Simulation summary

r2SCAN+U gives Ga1 O3 Ti1 (space group P1, triclinic) a net magnetic moment of 0.00 μB per formula unit.